First-principles data

Br5Cs2OPa in I4mm
functional: r²SCAN+rVV10
formation energy: -2.18 eV/atom

CsPZn in P6_3/mmc
functional: HSE06
calculated E_g: 1.10 eV

IrLa2Rh3Sb4 in P-4m2
functional: r2SCAN
incompressibility: 125 GPa

Mg2Cd3Se5 in R-3m, +1.8% shear strain between [1-100] and [11-20]
functional: HSE06
minimum optical phonon frequency ω_min at the Γ point (imaginary modes negative): 36.89 cm-1

Ga4Al3P3Sb4 in R3m
functional: LDA
remark: doubtful: it includes the strain energy of another functional's geometry
formation energy: -0.20 eV/atom

P4/nmm BaHCl(001) on P42/mnm SnO2(100)
functional: r²SCAN+rVV10
work of interfacial separation: 0.389 J/m^2
shortest distance across the interface: 2.67 Å
interface dipole Δ: -0.693 eV

O24P6PbTa3 in R3
functional: r2SCAN
N_V (300 K): 4.9e+20 cm⁻³
energy separation to the next valence band of the same spin: 1.90 eV
energy distance to the opposite-spin VBM: 1.86 eV

AgAu3Cu3In in P-6m2, external pressure of 9 GPa
functional: SCAN
electronic DOS in a window of about ±0.2 eV centered on the Fermi energy: 0.223 states/eV per atom

Y2MnPt3Al4 in P-4m2
functional: r2SCAN
incompressibility: 122 GPa

Br2Ca4Te3 in C2/m
functional: r²SCAN+rVV10
ΔE(VB1–VB2): 0.01 eV

BFe3Ga in C2/m
functional: r2SCAN
formation energy: -0.11 eV/atom

InMnTe3Y in Cmcm
functional: HSE06
calculated E_g: 1.47 eV